{"compound": "As3Ga2In4Sb3", "space_group": "P3m1, no. 156", "system": "+1% axial strain in the [1-100] direction", "method": "GGA-PBEsol", "calculated band-gap energy [eV]": 0.00}
{"compound": "Y8Pd2Pt", "space_group": "C2/m", "method": "r²SCAN", "calculated band-gap energy [eV]": 0.00}
{"compound": "MgO4Rh2", "space_group": "Pnma, no. 62", "method": "HSE06", "calculated band-gap energy [eV]": 3.00}
{"compound": "Ag5BiF8", "space_group": "I-4m2, no. 119", "method": "HSE06", "calculated band-gap energy [eV]": 3.06}